Crystal	Symmetry	Case	Functional	Bulk modulus [GPa]	experiment
ReSSe	Cm	-	rev-vdW-DF2	50	-
Pt	Fm-3m	-	r2SCAN	265	bulk modulus = 278.3 GPa (300 K)
CaBe2Ge2-type Ir2LaSi2	-	-	r2SCAN	176	-
Ge7Ru16Ta2V6Zn	Fm-3m	-	r2SCAN	252	-
CuPSe5Ti	P-1	-	r²SCAN+rVV10	24	-
B4Ba5F2O10	C2/c	-	r2SCAN	69	-
Nb10Sn7	P-31m	cell parameters taken from Nb10Pb7	PBEsol	92	-
LaRuSn	P4/nmm	-	HSE06	72	-